- CaAu2Zn10 in Fmmm: r2SCAN bulk resistivity times mean free path along the axis where the product is largest 15.1 ×10⁻¹⁶ Ω m²
- Cs₆Ta₅ReOCl₂F₃₂ in P1, triclinic: r²SCAN+rVV10 rigidity modulus 6 GPa, Young's modulus E 17 GPa
- Ir₂Zn₅ in C2/c, monoclinic: r2SCAN bulk modulus B_0 126 GPa
- KMg(NH)(NH₂) in Pnma, orthorhombic: r2SCAN distance between the nearest nitrogen and hydrogen atoms 1.02 angstrom, distance between the nearest magnesium and nitrogen atoms 2.07 angstrom, distance between the nearest potassium and nitrogen atoms 2.94 angstrom
- RbNp₂Br₁₁ in Ibam, orthorhombic: r²SCAN+U E_hull 121 meV/atom, density ρ 3.89 g/cm³
- Ba₄Bi₂S in I4/mmm, tetragonal: r²SCAN+rVV10 rigidity modulus 14.7 GPa, Young's modulus E 37.9 GPa, Poisson's ratio 0.29, density ρ 5.36 g/cm³, bulk modulus 30.0 GPa, universal anisotropy index A^U 2.2
- Hf₂SnTiO₈ in Cmm2, orthorhombic: PET-OMat-S (machine-learned potential) lowest optical phonon frequency at Γ (imaginary shown as negative) 79.79 cm⁻¹
- Lu₂Co(SO₄)₂(TeO₃)₂ in P1̄, triclinic: r²SCAN+U effective DOS N_v (T = 300 K) 3.9e+20 per cm³, valence-band separation E_v1 − E_v2 within the VBM spin channel 0.16 eV, energy distance to the opposite-spin VBM 0.13 eV
- SrLaAuSi₃ in Fmmm, orthorhombic: r2SCAN bulk modulus B_0 83 GPa
- BaAgCuF₆ in P312, trigonal: r²SCAN shifted to the HSE06 gap n_∞ 1.95, optical dielectric constant 3.79, zero-frequency electronic birefringence Δn(0) 0.464, birefringence at 589 nm 1.218, direct absorption onset at α = 1 μm⁻¹ 1.46 eV
- La₄Si₂O₇Se₃ in I4₁/amd, tetragonal, phosphorus substituting for silicon (P_Si), growth conditions giving the lowest defect formation energy: r²SCAN with HSE06 band edges formation energy (E_F = E_g/2) 0.98 eV
- C21H16N2 in P-1: r²SCAN+rVV10 mean Bader effective charge Q_B of C 0.06 e, mean Bader effective charge Q_B of H 0.08 e, mean Bader effective charge Q_B of N -1.23 e
- LiLa2MoO6 in P21/c: r²SCAN+U enthalpy of formation -3.03 eV atom⁻¹
- CaMo2O4 in Fd-3m, at 300 K: r²SCAN+U heat-carrier mean free path (median) 60 nm, median v_g of heat-carrying phonons 2.9 km/s, median lifetime of the phonons responsible for heat conduction 18 ps
- dihafnium sulfide (Hf₂S) in P6₃/mmc, hexagonal: r2SCAN room-temperature resistivity 44.0 μΩ cm
- NbW₂Mo in F4̄3m, cubic: r2SCAN room-temperature resistivity 5.1 μΩ cm
- dicalcium nitride/phosphorene monolayer contact: r²SCAN+rVV10 (remark: the sheet didn't stay whole) W_ad (unrelaxed) 1.92 J/m², monolayer–substrate separation 2.64 angstrom, work function Φ of the contact 3.59 eV, sheet-induced vacuum level shift 0.683 eV
- BaLa₂₃V₇BO₄₈ in Pm, monoclinic: HSE06 (remark: the magnetic order is undecided) maximum on-site magnetic moment 1.44 Bohr magnetons, magnetisation μ_0M 0.12 T, FM stabilisation energy against the most favourable competing order 0.0 meV per magnetic atom
- YAuZn₂Ge in I4mm, tetragonal: PBEsol density ρ 8.889 g/cm³, average nearest-neighbor distance ⟨d_NN⟩ 2.622 angstrom, unit-cell parameter a 4.004 angstrom, c-axis lattice parameter 11.40 angstrom, average Y-site bond length (16 nearest neighbors) 3.292 angstrom
- Pb₂Mn(BO₃)₂ in C2/m, monoclinic: r²SCAN+U shifted to the HSE06 gap 589 nm refractive index for polarization 15° off the c-axis 2.10, refractive index for 589 nm light polarised parallel to the b-axis 2.21, index of refraction at 589 nm along a principal axis tilted 13° from a 2.28
- Ba₃MgSb₂O₉ in P6₃/mmc, hexagonal, antimony on the magnesium site (Sb_Mg), growth conditions giving the lowest defect formation energy: r²SCAN with HSE06 band edges (remark: further charges may be stable) defect formation energy at the valence band maximum (q = +3) -6.99 eV, defect formation energy at the valence band maximum (q = +2) -4.18 eV, defect formation energy at the valence band maximum (q = +1) -1.64 eV
- ordered Cs₁.₅K₀.₅ReN₃ in C2/m, monoclinic: r2SCAN rigidity modulus 15 GPa, Young's modulus E 37 GPa
- yttrium zirconate (Y₂Zr₂O₇) in C2/m, monoclinic: r2SCAN lowest optical phonon frequency at Γ (imaginary shown as negative) 72.17 cm⁻¹, average lattice thermal conductivity at 300 K 4.580 W/m-K, average κ_L at 300 K (isotopically pure) 4.588 W/m-K
- CoSn₃ in P2₁/m, monoclinic: r2SCAN cobalt 3d density of states at the Fermi energy per eV per cobalt atom 0.57, tin 5s density of states at the Fermi energy per eV per tin atom 0.059, tin 5p density of states at the Fermi energy per eV per tin atom 0.21